First-principles data

Nb2GeAs (P-6m2, no. 187) / DFT-r2SCAN / total spin moment: 0.00 μB per formula unit
Pb2ZnWO6 (R-3, no. 148) / DFT-r2SCAN / total magnetic moment: 0.00 μB per formula unit
Ti4Mn4Al (P3m1, no. 156) / DFT-r2SCAN / magnetic moment per formula unit: 0.00 μB
Bi2Sb2TeS5 (P-1, no. 2) / r2SCAN+D4 / magnetic moment: 0.00 μB/formula unit
LaNiPbH2 (P63/mmc) / DFT-r2SCAN / magnetic moment: 0.00 μB per formula unit
CoGa2O6 (Pnnm, no. 58) / DFT-r2SCAN (remark: another spin order may be lower) / total spin moment: 3.00 μB/formula unit
Y2CoS (P21/m, no. 11) / DFT-r2SCAN (remark: another spin order may be lower) / magnetic moment: 0.76 μB per formula unit
Sr(SCN)2 (C2/m, no. 12) / r2SCAN+rVV10 / magnetic moment: 0.00 μB/formula unit
Ba2CaO3 (P-3m1, no. 164) / DFT-r2SCAN / total magnetic moment: 0.00 μB per formula unit
Y2CoSi3 (Fmmm, no. 69) / DFT-r2SCAN / net moment per formula unit: 0.00 μB
Fe3O4 (C2/m, no. 12) / DFT-HSE06 / total magnetic moment: 4.00 μB/formula unit
CoZnO2 (P3m1, no. 156) / DFT-PBEsol (remark: not the ground state) / magnetic moment: 2.93 μB/formula unit